We ran hybrid DFT (HSE06) on monoclinic Ca3MgGa6O14 (space group Cm, No. 8) and found that its unit cell volume is 724.3 Å³ and its number of atoms in the cell is 48.
We ran r²SCAN+rVV10 on monoclinic Ga2Ca3N4 (space group C2/c, No. 15) and found that its conventional cell volume is 486.4 Å³ and its number of formula units Z is 4.
When monoclinic Pt2Sr2Si3Ge3 (space group C2, No. 5) is calculated with SG4, the conventional cell volume (20 atoms) is 382.6 Å³.
When trigonal NiAg2 (space group P-3m1, No. 164) is calculated with DFT (r2SCAN), the unit-cell volume is 45.03 Å³ and the number of atoms in the cell is 3.